First-principles data

InPd₂Ba (Pmmn) by r²SCAN -> ωp 4.29 eV, root-mean-square Fermi velocity 7.51 ×10⁵ m/s, bulk resistivity × electron mean free path 21.1 ×10⁻¹⁶ Ω m², lowest plasma frequency ωp 2.12 eV, maximum plasma frequency 5.72 eV, resistivity scaling figure of merit ρλ for the best axis 12.7 ×10⁻¹⁶ Ω m²
La4CuAu (Pnma) by r²SCAN -> ωp 2.05 eV, root-mean-square Fermi velocity 2.16 ×10⁵ m/s, bulk resistivity × electron mean free path 28.5 ×10⁻¹⁶ Ω m², lowest plasma frequency ωp 1.15 eV, maximum plasma frequency 2.65 eV, resistivity scaling figure of merit ρλ for the best axis 18.5 ×10⁻¹⁶ Ω m²
Ag₃BaSi (I4mm) by r²SCAN -> ωp 3.39 eV, root-mean-square Fermi velocity 5.52 ×10⁵ m/s, bulk resistivity × electron mean free path 25.8 ×10⁻¹⁶ Ω m², lowest plasma frequency ωp 3.20 eV, maximum plasma frequency 3.74 eV, resistivity scaling figure of merit ρλ for the best axis 23.2 ×10⁻¹⁶ Ω m²
Ho2NiAs2 (P63/mmc) by r²SCAN -> ωp 2.10 eV, root-mean-square Fermi velocity 3.94 ×10⁵ m/s, bulk resistivity × electron mean free path 47.7 ×10⁻¹⁶ Ω m², lowest plasma frequency ωp 1.66 eV, maximum plasma frequency 2.28 eV, resistivity scaling figure of merit ρλ for the best axis 42.0 ×10⁻¹⁶ Ω m²
Zn₂ZrSc₂ (Cmcm) by r²SCAN -> ωp 2.73 eV, root-mean-square Fermi velocity 2.49 ×10⁵ m/s, bulk resistivity × electron mean free path 17.9 ×10⁻¹⁶ Ω m², lowest plasma frequency ωp 1.74 eV, maximum plasma frequency 3.28 eV, resistivity scaling figure of merit ρλ for the best axis 13.0 ×10⁻¹⁶ Ω m²
Ti4RhPd3 (P4/mmm) by r²SCAN -> ωp 4.10 eV, root-mean-square Fermi velocity 3.40 ×10⁵ m/s, bulk resistivity × electron mean free path 10.6 ×10⁻¹⁶ Ω m², lowest plasma frequency ωp 3.32 eV, maximum plasma frequency 4.44 eV, resistivity scaling figure of merit ρλ for the best axis 8.98 ×10⁻¹⁶ Ω m²
Nb₆TiHf (Cmmm) by r²SCAN -> ωp 6.26 eV, root-mean-square Fermi velocity 4.28 ×10⁵ m/s, bulk resistivity × electron mean free path 5.86 ×10⁻¹⁶ Ω m², lowest plasma frequency ωp 5.60 eV, maximum plasma frequency 7.16 eV, resistivity scaling figure of merit ρλ for the best axis 4.41 ×10⁻¹⁶ Ω m²
In₂YCa (P4/mmm) by r²SCAN -> ωp 4.60 eV, root-mean-square Fermi velocity 6.93 ×10⁵ m/s, bulk resistivity × electron mean free path 17.7 ×10⁻¹⁶ Ω m², lowest plasma frequency ωp 4.40 eV, maximum plasma frequency 4.98 eV, resistivity scaling figure of merit ρλ for the best axis 14.2 ×10⁻¹⁶ Ω m²
Y2Co2Te (P63/mmc) by r²SCAN -> ωp 2.20 eV, root-mean-square Fermi velocity 3.15 ×10⁵ m/s, bulk resistivity × electron mean free path 36.1 ×10⁻¹⁶ Ω m², lowest plasma frequency ωp 0.37 eV, maximum plasma frequency 2.69 eV, resistivity scaling figure of merit ρλ for the best axis 24.5 ×10⁻¹⁶ Ω m²
AlV₇ (R-3m) by r²SCAN -> ωp 3.71 eV, root-mean-square Fermi velocity 2.44 ×10⁵ m/s, bulk resistivity × electron mean free path 9.46 ×10⁻¹⁶ Ω m², lowest plasma frequency ωp 3.69 eV, maximum plasma frequency 3.76 eV, resistivity scaling figure of merit ρλ for the best axis 9.35 ×10⁻¹⁶ Ω m²
PdRh₃V₂ (Cmmm) by r²SCAN -> ωp 4.38 eV, root-mean-square Fermi velocity 3.87 ×10⁵ m/s, bulk resistivity × electron mean free path 10.9 ×10⁻¹⁶ Ω m², lowest plasma frequency ωp 3.81 eV, maximum plasma frequency 4.99 eV, resistivity scaling figure of merit ρλ for the best axis 8.99 ×10⁻¹⁶ Ω m²
Co₂Ti (P6₃/mmc) by r²SCAN -> ωp 3.10 eV, root-mean-square Fermi velocity 2.06 ×10⁵ m/s, bulk resistivity × electron mean free path 12.5 ×10⁻¹⁶ Ω m², lowest plasma frequency ωp 2.93 eV, maximum plasma frequency 3.42 eV, resistivity scaling figure of merit ρλ for the best axis 10.4 ×10⁻¹⁶ Ω m²
Pd3Pt2Sn2 (C2/m) by r²SCAN -> ωp 5.84 eV, root-mean-square Fermi velocity 7.72 ×10⁵ m/s, bulk resistivity × electron mean free path 11.4 ×10⁻¹⁶ Ω m², lowest plasma frequency ωp 5.04 eV, maximum plasma frequency 6.46 eV, resistivity scaling figure of merit ρλ for the best axis 9.44 ×10⁻¹⁶ Ω m²
sillenite-type VBi₁₂O₂₀ by r2SCAN+U -> ωp 1.39 eV, root-mean-square Fermi velocity 2.25 ×10⁵ m/s, bulk resistivity × electron mean free path 65.5 ×10⁻¹⁶ Ω m²
Au₄Pd₇Zr (P-1) by r²SCAN -> ωp 4.31 eV, root-mean-square Fermi velocity 5.66 ×10⁵ m/s, bulk resistivity × electron mean free path 16.3 ×10⁻¹⁶ Ω m², lowest plasma frequency ωp 3.56 eV, maximum plasma frequency 5.01 eV, resistivity scaling figure of merit ρλ for the best axis 12.5 ×10⁻¹⁶ Ω m²
GaTa₃B₂ (P6₃/mmc) by r²SCAN -> ωp 3.41 eV, root-mean-square Fermi velocity 4.88 ×10⁵ m/s, bulk resistivity × electron mean free path 22.9 ×10⁻¹⁶ Ω m², lowest plasma frequency ωp 3.26 eV, maximum plasma frequency 3.71 eV, resistivity scaling figure of merit ρλ for the best axis 18.9 ×10⁻¹⁶ Ω m²
Ir₂Ni₄Co (C2/m) by r²SCAN -> ωp 4.16 eV, root-mean-square Fermi velocity 3.01 ×10⁵ m/s, bulk resistivity × electron mean free path 9.95 ×10⁻¹⁶ Ω m², lowest plasma frequency ωp 3.64 eV, maximum plasma frequency 4.60 eV, resistivity scaling figure of merit ρλ for the best axis 8.48 ×10⁻¹⁶ Ω m²
Bi₃SnSb₄ (Amm2) by r2SCAN+rVV10 -> ωp 4.97 eV, root-mean-square Fermi velocity 8.84 ×10⁵ m/s, bulk resistivity × electron mean free path 20.3 ×10⁻¹⁶ Ω m², lowest plasma frequency ωp 2.36 eV, maximum plasma frequency 7.62 eV, resistivity scaling figure of merit ρλ for the best axis 10.0 ×10⁻¹⁶ Ω m²
RhSc₃Si₃ (Pnma) by r²SCAN -> ωp 1.75 eV, root-mean-square Fermi velocity 2.16 ×10⁵ m/s, bulk resistivity × electron mean free path 39.1 ×10⁻¹⁶ Ω m², lowest plasma frequency ωp 1.58 eV, maximum plasma frequency 1.88 eV, resistivity scaling figure of merit ρλ for the best axis 33.8 ×10⁻¹⁶ Ω m²
Sc₅Ge₃ (I4/mcm) by r²SCAN -> ωp 1.92 eV, root-mean-square Fermi velocity 2.03 ×10⁵ m/s, bulk resistivity × electron mean free path 31.4 ×10⁻¹⁶ Ω m², lowest plasma frequency ωp 1.69 eV, maximum plasma frequency 2.02 eV, resistivity scaling figure of merit ρλ for the best axis 28.5 ×10⁻¹⁶ Ω m²
La₂GeSi₃ (Fmmm) by r²SCAN -> ωp 5.02 eV, root-mean-square Fermi velocity 5.70 ×10⁵ m/s, bulk resistivity × electron mean free path 11.9 ×10⁻¹⁶ Ω m², lowest plasma frequency ωp 3.49 eV, maximum plasma frequency 5.89 eV, resistivity scaling figure of merit ρλ for the best axis 8.90 ×10⁻¹⁶ Ω m²
Co₇Hf₄Si₆ (Im-3m) by r²SCAN -> ωp 1.43 eV, root-mean-square Fermi velocity 1.76 ×10⁵ m/s, bulk resistivity × electron mean free path 44.5 ×10⁻¹⁶ Ω m², degree of transport spin polarisation 81 %
In₄Pd₂CeNa (Amm2) by r²SCAN -> ωp 3.55 eV, root-mean-square Fermi velocity 5.33 ×10⁵ m/s, bulk resistivity × electron mean free path 22.2 ×10⁻¹⁶ Ω m², lowest plasma frequency ωp 3.32 eV, maximum plasma frequency 3.77 eV, resistivity scaling figure of merit ρλ for the best axis 19.2 ×10⁻¹⁶ Ω m²
Ir₂FeCr (P4/mmm) by r²SCAN -> ωp 4.28 eV, root-mean-square Fermi velocity 4.43 ×10⁵ m/s, bulk resistivity × electron mean free path 12.6 ×10⁻¹⁶ Ω m², lowest plasma frequency ωp 3.82 eV, maximum plasma frequency 4.49 eV, resistivity scaling figure of merit ρλ for the best axis 11.9 ×10⁻¹⁶ Ω m²
Pa4VO10 (R-3m) by r²SCAN -> ωp 1.63 eV, root-mean-square Fermi velocity 1.48 ×10⁵ m/s, bulk resistivity × electron mean free path 29.4 ×10⁻¹⁶ Ω m², lowest plasma frequency ωp 0.59 eV, maximum plasma frequency 1.96 eV, resistivity scaling figure of merit ρλ for the best axis 20.8 ×10⁻¹⁶ Ω m²
InSc₂Si (Amm2) by r²SCAN -> ωp 3.56 eV, root-mean-square Fermi velocity 3.91 ×10⁵ m/s, bulk resistivity × electron mean free path 15.8 ×10⁻¹⁶ Ω m², lowest plasma frequency ωp 2.35 eV, maximum plasma frequency 4.77 eV, resistivity scaling figure of merit ρλ for the best axis 8.76 ×10⁻¹⁶ Ω m²
MgIn2Sn2 (P4/mbm) by r²SCAN -> ωp 6.08 eV, root-mean-square Fermi velocity 9.59 ×10⁵ m/s, bulk resistivity × electron mean free path 13.7 ×10⁻¹⁶ Ω m², lowest plasma frequency ωp 5.73 eV, maximum plasma frequency 6.71 eV, resistivity scaling figure of merit ρλ for the best axis 11.7 ×10⁻¹⁶ Ω m²
NiAs-type titanium monoselenide by r²SCAN -> ωp 2.05 eV, root-mean-square Fermi velocity 2.36 ×10⁵ m/s, bulk resistivity × electron mean free path 30.9 ×10⁻¹⁶ Ω m², lowest plasma frequency ωp 2.04 eV, maximum plasma frequency 2.08 eV, resistivity scaling figure of merit ρλ for the best axis 29.8 ×10⁻¹⁶ Ω m²
Ga₂NiY (Cmcm) by r²SCAN -> ωp 4.01 eV, root-mean-square Fermi velocity 5.52 ×10⁵ m/s, bulk resistivity × electron mean free path 17.7 ×10⁻¹⁶ Ω m², lowest plasma frequency ωp 3.15 eV, maximum plasma frequency 4.90 eV, resistivity scaling figure of merit ρλ for the best axis 11.8 ×10⁻¹⁶ Ω m²
Mn4CuZnN2 (Amm2) by r²SCAN -> ωp 2.78 eV, root-mean-square Fermi velocity 3.52 ×10⁵ m/s, bulk resistivity × electron mean free path 24.9 ×10⁻¹⁶ Ω m², lowest plasma frequency ωp 1.35 eV, maximum plasma frequency 3.91 eV, resistivity scaling figure of merit ρλ for the best axis 13.2 ×10⁻¹⁶ Ω m²
Au₃Cu₂La₃ (Cmcm) by r²SCAN -> ωp 2.95 eV, root-mean-square Fermi velocity 3.28 ×10⁵ m/s, bulk resistivity × electron mean free path 20.0 ×10⁻¹⁶ Ω m², lowest plasma frequency ωp 2.41 eV, maximum plasma frequency 3.62 eV, resistivity scaling figure of merit ρλ for the best axis 14.1 ×10⁻¹⁶ Ω m²
BiY₆As₃P₂ (C2/m) by r2SCAN+rVV10 -> ωp 1.81 eV, root-mean-square Fermi velocity 5.51 ×10⁵ m/s, bulk resistivity × electron mean free path 86.6 ×10⁻¹⁶ Ω m², lowest plasma frequency ωp 1.70 eV, maximum plasma frequency 1.94 eV, resistivity scaling figure of merit ρλ for the best axis 76.2 ×10⁻¹⁶ Ω m²